| Compound | Symmetry | Functional | Remark | Result |
|---|---|---|---|---|
| rhombohedral PbTeSe₃ | R3c | r²SCAN+rVV10 | - | unit-cell volume (hexagonal axes, Z = 6) 963.0 Å³ |
| 3R-ZnIn₂S₄ | - | LDA | - | volume of the conventional unit cell (hexagonal axes) 454.7 Å³; number of formula units Z 3 |
| tetragonal TiMoRu₃Co₃ | P4mm | mBEEF | - | volume of the conventional unit cell 99.66 Å³; number of atoms in the cell 8; volume per atom 12.46 Å³ |
| rhombohedral Eu₂IrSn | R3m | r2SCAN | - | conventional cell volume (hexagonal axes, Z = 3) 307.4 Å³ |
| rhombohedral BiSbSeTe₂ | R3m | revPBE+D3(BJ) | - | unit-cell volume (hexagonal axes) 449.8 Å³; number of atoms in the cell 15; volume per atom 29.98 Å³ |
| monoclinic Ag₂Rh₃O₈ | C2/m | r2SCAN | - | volume of the conventional unit cell (Z = 2) 324.7 Å³ |
| monoclinic CaLa₅ | C2/m | PBEsol | - | unit-cell volume (Z = 2) 422.3 Å³ |
| Mg2PbCl6 | P-31m | HSE06 | - | cell volume 228.7 Å³; number of formula units Z 1 |
| monoclinic PbHf₇(CN₂)₁₆ | C2 | r²SCANh | - | volume of the conventional unit cell (112 atoms) 1798 Å³; volume per atom 16.05 Å³ |
| cubic CaMgAgEu | F4̄3m | PET-OMat-S (machine-learned potential) | not the ground state | unit cell volume 461.5 Å³; number of formula units Z 4 |
| D022 TaPd3 | I4/mmm | r²SCAN+D3 | - | unit-cell volume (8 atoms) 119.6 Å³ |
| orthorhombic ordered Hf₀.₅Zr₀.₅NbSi₂ | Pmmm | PET-OMat-S (machine-learned potential) | - | unit cell volume (8 atoms) 135.9 Å³; volume per atom 16.98 Å³ |